1. Fe3Hf5 (P4/mmm): r²SCAN volume 17.4 Å³/atom
2. CoFe5(PO4)6 (R3): r²SCAN+U energy above hull 48 meV/atom, density 3.54 g/cm³
3. AlIn2Zr3 (P4/mmm), point defect Zn_Al, 1 in 4: HSE06 density of states within about 0.4 eV of the Fermi level 0.511 states/eV per atom
4. CaEuO2H2I2 (Cm): r²SCAN volume 22.1 Å³/atom
5. Al16Rh7Ti6 (Fm-3m): PBEsol+DMFT at 600 K with a fixed double counting magnetic ions' share of the states at the poorer edge of the gap by DMFT, taken as 0 if there is no gap or a wide band sets it 0.00 %
6. Zn2HgSe3 (Cc): r²SCAN and r²SCAN+rVV10 (remark: signs depend on the cell's orientation) Pockels coefficient (r33) -7.99 pm/V, Pockels coefficient (r21) -5.20 pm/V, Pockels coefficient (r62) -4.43 pm/V, Pockels coefficient (r23) 4.29 pm/V, Pockels coefficient (r11) 4.08 pm/V, Pockels coefficient (r51) 3.43 pm/V
7. VTa3Ba4O12 (Im-3m): r²SCAN+U field gradient Vzz (Ba) -2.32 ×10²¹ V/m², field gradient's asymmetry (Ba) 0.00, quadrupole coupling size (Ba) 13.2 MHz, highest NQR line (Ba) 6.61 MHz, field gradient Vzz (Ta) -30.3 ×10²¹ V/m², field gradient's asymmetry (Ta) 0.00
8. Al7GaN8 (Cm), point defect Si_Ga: r²SCAN with HSE06 band edges transition level above valence band (+1/0) 5.17 eV, transition level below conduction band (+1/0) 0.06 eV
9. Ni2CoFe (P4/mmm), +2% biaxial strain in the (001) plane, other dimensions held: r²SCAN net moment 1.52 μB/atom
10. Ir6La4O19 (I23): r²SCAN volume 12.8 Å³/atom
11. C16H12N2O (P-1): r²SCAN+rVV10 energy of formation 0.09 eV/atom
12. YLi3I6 (C2): r²SCAN+rVV10 elastic constant (C11) 33.0 GPa, elastic constant (C12) 9.6 GPa, elastic constant (C13) 7.5 GPa, elastic constant (C22) 35.8 GPa, elastic constant (C23) 8.1 GPa, elastic constant (C33) 29.9 GPa
13. C9H10N2O5 (P-1): r²SCAN+rVV10 electrons per atom (filled shells, N 2p) 3.9, band centre from the valence band top (filled shells, N 2p) -4.06 eV
14. EuRbO2 (R-3m): r²SCAN effective density of valence states at 300 K 1.2e+20 per cm³, distance to the next valence band of its spin 0.00 eV, distance to the valence top of the other spin 1.43 eV
15. AuCuSiTe3 (Cm): HSE06 calculated least direct gap 0.84 eV
16. BiInPt2 (P-6m2): r²SCAN volume 21.6 Å³/atom